First-principles data

DFT-r2SCAN run on Fe2Co4GaSi (space group R-3m) (remark: metallic, and in good metals electrons carry most of the heat) finished: bulk-to-shear modulus ratio = 1.90, longitudinal wave velocity = 6.75 km/s, S-wave velocity V_S = 3.75 km/s, average sound speed v_avg = 4.18 km/s, Debye temperature θ_D = 557 K, κ_ph,min = 1.6 W m-1 K-1
DFT-PBEsol run on Al2Mn3PdZr2 (space group No. 156), -0.8% isotropic strain within the (10-10) plane finished: mean atomic volume = 15.9 A^3/atom